First-principles data

monoclinic Cu₂Zn₆Al [No. 12] was studied in r²SCAN, where its interband ε2 at 3 eV equals 18 and its interband ε2 at 5 eV equals 3.8.
Sc5Ru6Sb [Immm] was studied in r²SCAN, where its interband ε2 at 3 eV equals 15 and its interband ε2 at 5 eV equals 15.
Within r²SCAN, tetragonal Ba₂In₇Sn [No. 115] is found to have an interband ε2 at 3 eV of 14 and an interband ε2 at 5 eV of 4.0.
orthorhombic Sr₃In₃Sn₂ [No. 63] was studied in r²SCAN, where its interband ε2 at 0.5 eV equals 39, its interband ε2 at 0.75 eV equals 27, its interband ε2 at 1 eV equals 21, its interband ε2 at 1.25 eV equals 22, its interband ε2 at 1.5 eV equals 22 and its interband ε2 at 2 eV equals 27.
monoclinic Y₃Mg₄S₈ [No. 12] was studied in r²SCAN, where its interband ε2 at 3 eV equals 0.44 and its interband ε2 at 5 eV equals 6.4.
Within r²SCAN, Sc2ZnAl5 [Pbam] is found to have an interband ε2 at 0.5 eV of 23, an interband ε2 at 0.75 eV of 14, an interband ε2 at 1 eV of 15, an interband ε2 at 1.25 eV of 18, an interband ε2 at 1.5 eV of 21 and an interband ε2 at 2 eV of 32.
Hf2ZnSi [P21/m] was studied in r²SCAN, where its interband ε2 at 0.5 eV equals 35, its interband ε2 at 0.75 eV equals 26, its interband ε2 at 1 eV equals 22, its interband ε2 at 1.25 eV equals 20, its interband ε2 at 1.5 eV equals 15 and its interband ε2 at 2 eV equals 16.
tetragonal SmNi₄Sn₂ [No. 140] was studied in r²SCAN, where its interband ε2 at 3 eV equals 14 and its interband ε2 at 5 eV equals 8.4.
Within r²SCAN, tetragonal Al₂SbO₆ [No. 136] is found to have an interband ε2 at 0.5 eV of 7.3, an interband ε2 at 0.75 eV of 1.8, an interband ε2 at 1 eV of 0.91, an interband ε2 at 1.25 eV of 1.2, an interband ε2 at 1.5 eV of 1.8 and an interband ε2 at 2 eV of 1.4.
Within r²SCAN, Ru2Sn3 [P-4c2] is found to have an interband ε2 at 3 eV of 17 and an interband ε2 at 5 eV of 19.
Within r²SCAN, monoclinic Ba₃Ni₂Zn₄ [No. 12] is found to have an interband ε2 at 0.5 eV of 67, an interband ε2 at 0.75 eV of 44, an interband ε2 at 1 eV of 29, an interband ε2 at 1.25 eV of 24, an interband ε2 at 1.5 eV of 20 and an interband ε2 at 2 eV of 14.
Within r²SCAN, orthorhombic YZn₃ [No. 63] is found to have an interband ε2 at 0.5 eV of 73, an interband ε2 at 0.75 eV of 65, an interband ε2 at 1 eV of 48, an interband ε2 at 1.25 eV of 31, an interband ε2 at 1.5 eV of 22 and an interband ε2 at 2 eV of 13.
cubic FeRhPtCu [No. 216] was studied in r²SCAN, where its interband ε2 at 3 eV equals 17 and its interband ε2 at 5 eV equals 6.1.
Within r²SCAN, Sc5PtIn4 [P4/mmm] is found to have an interband ε2 at 0.5 eV of 46, an interband ε2 at 0.75 eV of 29, an interband ε2 at 1 eV of 27, an interband ε2 at 1.25 eV of 19, an interband ε2 at 1.5 eV of 16 and an interband ε2 at 2 eV of 15.
Within r²SCAN, monoclinic CaIr₃P₂ [No. 12] is found to have an interband ε2 at 0.5 eV of 26, an interband ε2 at 0.75 eV of 23, an interband ε2 at 1 eV of 20, an interband ε2 at 1.25 eV of 22, an interband ε2 at 1.5 eV of 21 and an interband ε2 at 2 eV of 18.
D019 Ti3In [P63/mmc] was studied in r²SCAN, where its interband ε2 at 0.5 eV equals 87, its interband ε2 at 0.75 eV equals 63, its interband ε2 at 1 eV equals 50, its interband ε2 at 1.25 eV equals 29, its interband ε2 at 1.5 eV equals 18 and its interband ε2 at 2 eV equals 20.
Within r²SCAN, rhombohedral NaZrS₂ [No. 166] is found to have an interband ε2 at 0.5 eV of 0.01, an interband ε2 at 0.75 eV of 0.13, an interband ε2 at 1 eV of 0.30, an interband ε2 at 1.25 eV of 0.30, an interband ε2 at 1.5 eV of 0.26 and an interband ε2 at 2 eV of 0.18.
tetragonal CuMn₂GeS₄ [No. 121] was studied in r²SCAN, where its interband ε2 at 3 eV equals 6.0 and its interband ε2 at 5 eV equals 5.5.
Within r²SCAN, monoclinic Sc₂Ni₂Zn₃ [No. 12] is found to have an interband ε2 at 0.5 eV of 64, an interband ε2 at 0.75 eV of 56, an interband ε2 at 1 eV of 38, an interband ε2 at 1.25 eV of 30, an interband ε2 at 1.5 eV of 24 and an interband ε2 at 2 eV of 15.
monoclinic Na₆TlSb₄ [No. 15] was studied in r²SCAN+rVV10, where its interband ε2 at 0.5 eV equals 25, its interband ε2 at 0.75 eV equals 18, its interband ε2 at 1 eV equals 14, its interband ε2 at 1.25 eV equals 13, its interband ε2 at 1.5 eV equals 16 and its interband ε2 at 2 eV equals 12.
Within r²SCAN, EuCoOSe [P63mc] is found to have an interband ε2 at 3 eV of 1.8 and an interband ε2 at 5 eV of 6.5.
tetragonal WMnCo₂ [No. 123] was studied in r²SCAN, where its interband ε2 at 3 eV equals 24 and its interband ε2 at 5 eV equals 11.
Within r²SCAN, monoclinic CaAu₁₁Ga [No. 12] is found to have an interband ε2 at 0.5 eV of 116, an interband ε2 at 0.75 eV of 60, an interband ε2 at 1 eV of 40, an interband ε2 at 1.25 eV of 29, an interband ε2 at 1.5 eV of 18 and an interband ε2 at 2 eV of 11.
Within r²SCAN, Zr8Pd3Cu [P4/mmm] is found to have an interband ε2 at 3 eV of 13 and an interband ε2 at 5 eV of 11.